C18H16Cl4N2O2 (P-1) by r²SCAN+rVV10 → average QTAIM charge of C 0.17 e, average QTAIM charge of H 0.12 e, average QTAIM charge of O -1.20 e, average QTAIM charge of N -0.85 e, average QTAIM charge of Cl -0.23 e
Ti5Sn2C3 (R-3m) by r²SCAN → average QTAIM charge of Ti 1.56 e, average QTAIM charge of Sn -0.87 e, average QTAIM charge of C -2.02 e
CrZr2Se4 (C2/m) by r²SCAN → average QTAIM charge of Cr 1.06 e, average QTAIM charge of Zr 1.82 e, average QTAIM charge of Se -1.17 e
HfPdPtZn (I-4m2) by r²SCAN → average QTAIM charge of Hf 1.80 e, average QTAIM charge of Pd -0.68 e, average QTAIM charge of Pt -1.33 e, average QTAIM charge of Zn 0.21 e
CeTh3Bi4 (Cmmm) by r²SCAN+rVV10 → average QTAIM charge of Ce 1.44 e, average QTAIM charge of Th 1.67 e, average QTAIM charge of Bi -1.61 e
USeI (Pmmn) by r²SCAN+rVV10 → average QTAIM charge of U 1.85 e, average QTAIM charge of Se -1.22 e, average QTAIM charge of I -0.63 e
Na3NiSiO4(CO3) (P21/m) by r²SCAN+U → average QTAIM charge of Na 0.89 e, average QTAIM charge of Ni 1.50 e, average QTAIM charge of Si 3.30 e, average QTAIM charge of C 2.35 e, average QTAIM charge of O -1.40 e
Li4Pa3NpTe8 (R-3m) by r²SCAN+rVV10 → average QTAIM charge of Li 0.90 e, average QTAIM charge of Pa 1.69 e, average QTAIM charge of Np 1.60 e, average QTAIM charge of Te -1.28 e